First-principles data

DFT-r2SCAN run on Cu3MnGa2Se6 (Fdd2, no. 43) finished: hull distance = 5 meV atom⁻¹, cohesive energy of the solid = 3.55 eV atom⁻¹, DOS at the Fermi level = 0.25 per eV per atom, Sommerfeld parameter γ from the bare DOS at EF = 7.1 mJ/(mol K²), ρ_calc = 5.41 g/cm^3
r2SCAN+U+rVV10 run on RbAg2MoBr8 (P-1, no. 2) finished: hull distance = 71 meV atom⁻¹, DOS at the Fermi level = 0.44 per eV per atom, Sommerfeld parameter γ from the bare DOS at EF = 12.6 mJ/(mol K²), ρ_calc = 4.96 g/cm^3
DFT-r2SCAN run on ScFePt6 (P4/mmm, no. 123) finished: hull distance = 5 meV atom⁻¹, cohesive energy of the solid = 6.05 eV atom⁻¹, DOS at the Fermi level = 0.63 per eV per atom, Sommerfeld parameter γ from the bare DOS at EF = 11.84 mJ/(mol K²), ρ_calc = 17.33 g/cm^3, formation energy with SOC = -0.677 eV atom⁻¹
DFT-r2SCAN run on Mn5Pd6Sb (P2/m) finished: hull distance = 43 meV atom⁻¹, cohesive energy of the solid = 4.09 eV atom⁻¹, DOS at the Fermi level = 0.36 per eV per atom, Sommerfeld parameter γ from the bare DOS at EF = 10.3 mJ/(mol K²), ρ_calc = 9.30 g/cm^3, formation energy with SOC = -0.478 eV atom⁻¹